Simulation summary

compound & symmetry & functional & remark & result \\
\hline
cobalt scandium selenide CoSc2Se4 & Fd-3m & r2SCAN+rVV10 & - & unit cell volume 1299 Å³; number of formula units Z 8 \\
Ta2GaAl intermetallic & Cmmm & DFT-PBE & - & unit cell volume 133.7 Å³; number of formula units Z 2; volume per atom 16.72 Å³ \\
Nb8Ni3Pt intermetallic & I4mm & DFT-PBEsol & - & unit cell volume (24 atoms) 375.1 Å³ \\
lanthanum yttrium oxide LaYO3 & R3 & DFT-PBEsol & - & unit cell volume (hexagonal axes) 933.7 Å³; number of atoms in the cell 60; volume per atom 15.56 Å³ \\
L21 Ru2CrSn & - & DFT-r2SCAN & - & unit cell volume 237.1 Å³; number of formula units Z 4; volume per atom 14.82 Å³ \\
Pb4BiFeTi4O15 & Cmm2 & r2SCAN+U & - & unit cell volume (Z = 2) 668.5 Å³ \\
Mg2La3Zn intermetallic & Cmmm & optB88-vdW & - & unit cell volume (Z = 2) 348.4 Å³ \\
alpha-quartz SiO2 & P3121 & rigid-ion Morse (force field) & - & unit cell volume (Z = 3) 114.1 Å³ \\
WOCl3 & P-421m & r2SCAN+U+rVV10 & - & unit cell volume (Z = 4) 444.0 Å³ \\
SnGe5N8 & F-43m & DFT-r2SCAN & - & unit cell volume 586.5 Å³; number of formula units Z 4 \\
Ga2Al2AsP2Sb & Cmm2 & DFT-HSE06 & - & unit cell volume 369.2 Å³; number of atoms in the cell 16 \\
Rb2NbSeCl5 & I4mm & r2SCAN+D3(BJ) & - & unit cell volume (Z = 2) 508.2 Å³ \\
thallium bismuth telluride TlBiTe2 & R-3m & DFT (LDA) & - & unit cell volume (hexagonal axes, 12 atoms) 398.1 Å³ \\
VIr3 intermetallic & Pm-3m & DFT-PBE & - & unit cell volume (Z = 1) 56.28 Å³ \\
mercury aluminum selenide HgAl2Se2 & C2/m & DFT-r2SCAN & - & unit cell volume 280.6 Å³; number of atoms in the cell 10 \\
copper indium fluoride CuInF6 & C2/m & r2SCAN+rVV10 & - & unit cell volume 195.7 Å³; number of formula units Z 2 \\
MnAl intermetallic & Cmcm & DFT-HSE06 & - & unit cell volume (8 atoms) 125.1 Å³; volume per atom 15.63 Å³ \\
MgCdZnSnS4 & I-4 & DFT-r2SCAN & - & unit cell volume (16 atoms) 396.7 Å³ \\
hexagonal CdSe & - & MACE-MPA-0+D3(BJ) (machine-learned potential) & - & unit cell volume (4 atoms) 115.8 Å³ \\
beryllium mercury zinc telluride BeHg2Zn2Te5 & R3m & PBE0-1/3 & - & unit cell volume (hexagonal axes) 894.5 Å³; number of atoms in the cell 30 \\
Hg4Zn2SeTe5 & Cm & Stillinger-Weber (force field) & - & unit cell volume 738.4 Å³; number of atoms in the cell 24 \\
MoPd12Au3 intermetallic & P4/mmm & DFT-r2SCAN & - & unit cell volume 245.9 Å³; number of formula units Z 1; volume per atom 15.37 Å³ \\
La3FeRu2Co6 intermetallic & C2/m & DFT-PBEsol & doubtful: it relaxed to a cell whose proportions differ from the given one's by over 8% & unit cell volume (24 atoms) 424.7 Å³; volume per atom 17.69 Å³ \\
cadmium chloride CdCl2 & P-3m1 & r2SCAN+rVV10 & - & unit cell volume (3 atoms) 73.98 Å³; volume per atom 24.66 Å³ \\